{"formula": "LuRuGe", "sg": "No. 62", "xc": "DFT (r2SCAN)", "bulk modulus [GPa]": 143}
{"formula": "HfRh2Sn2", "sg": "No. 59", "xc": "DFT (r2SCAN)", "interband ε2 (3 eV)": 14, "interband ε2 (5 eV)": 13}
{"formula": "CoRuTe4", "sg": "No. 14", "xc": "DFT (r2SCAN)", "log moment slope with log volume": 2.67, "hydrostatic bulk modulus [GPa]": 84.6}
{"formula": "InAlSb2", "sg": "No. 115", "xc": "DFT (r2SCAN)", "band edge's slope at 300 K (conduction edge at a fixed lattice) [meV/K]": -0.17, "band edge's zero point shift (conduction edge at a fixed lattice) [meV]": -15, "band edge's shift at 300 K (conduction edge at a fixed lattice) [meV]": -55}
{"formula": "Hf2Mn2Ga", "sg": "No. 127", "xc": "DFT (r2SCAN)", "net magnetic moment [μB/atom]": 1.05}
{"formula": "Zr2Ni2AlSb", "sg": "No. 122", "xc": "DFT (r2SCAN)", "rms displacement along one axis at 0 K (Zr) [Å]": 0.034, "rms displacement along one axis at 0 K (Ni) [Å]": 0.040, "rms displacement along one axis at 0 K (Al) [Å]": 0.049, "rms displacement along one axis at 0 K (Sb) [Å]": 0.032}
{"formula": "Ba5(BO3)3F", "sg": "Pnma", "xc": "DFT (r2SCAN)", "mean electron effective mass [m_e]": 0.62}
{"formula": "LaMg2ZnP3", "sg": "No. 194", "case": "T/K = 300", "xc": "DFT (r2SCAN)", "cubic forces at classical thermal displacements percent of harmonic": 19, "four phonon percent of heat carrying phonons scattering": 6, "tunnelling percent of conductivity": 1}
{"formula": "AgCuS", "sg": "No. 63", "case": "Cd_Ag, in the growth environment that most promotes this defect", "xc": "r2SCAN with HSE06 band edges", "formation energy with Fermi level at valence band top (charge +1) [eV]": 1.06, "formation energy with Fermi level at valence band top (charge 0) [eV]": 1.80, "formation energy with Fermi level at valence band top (charge -1) [eV]": 2.60}
{"formula": "hcp Co", "sg": "No. 194", "xc": "DFT (r2SCAN)", "interband ε2 (3 eV)": 14, "interband ε2 (5 eV)": 4.1}
{"formula": "NaLiScSbS4", "sg": "No. 10", "xc": "MACE-MPA-0+D3(BJ) (machine-learned potential)", "transverse speed of sound in a polycrystal [km/s]": 3.049, "elastic Debye temperature [K]": 374.2}
{"formula": "Ni2PtGe", "sg": "No. 140", "xc": "DFT (r2SCAN)", "reflectance (450 nm) [%]": 56, "reflectance (550 nm) [%]": 64, "reflectance (633 nm) [%]": 65, "reflectance (650 nm) [%]": 66}
{"formula": "wurtzite MgS", "sg": "P63mc", "xc": "DFT (r2SCAN)", "electron Frohlich coupling": 0.911, "electron polaron binding [meV]": 49, "electron polaron mass [m_e]": 0.33, "hole Frohlich coupling": 2.02, "hole polaron binding [meV]": 112, "hole polaron mass [m_e]": 2.2}
{"formula": "KCeMo2O8", "sg": "No. 164", "xc": "r2SCAN+U", "net magnetic moment [μB/atom]": 0.08}
{"formula": "Cu2MgGeTe4", "sg": "No. 121", "xc": "r2SCAN + SOC", "remark": "The undoped crystal's own electrons and holes change the coefficient by 10 μV/K or more up to 10¹⁸ per cm³ at 300 K, up to 10¹⁹ at 600 K and up to 10²⁰ at 900 K, and the second set's often at heavier doping and lower temperature too. Those values hang on the gap, and on giving electrons and holes the same relaxation time. r2SCAN usually makes a gap too narrow. HSE06 gives these bands a gap of 0.71 eV", "undoped conductivity over relaxation time (300 K) [×10¹⁸ per Ω m s]": 0.019, "undoped conductivity over relaxation time (600 K) [×10¹⁸ per Ω m s]": 0.49, "undoped conductivity over relaxation time (900 K) [×10¹⁸ per Ω m s]": 1.8}
{"formula": "Ba2PrPaO6", "sg": "P21/c", "xc": "DFT (r2SCAN)", "mean electron effective mass [m_e]": 37.00}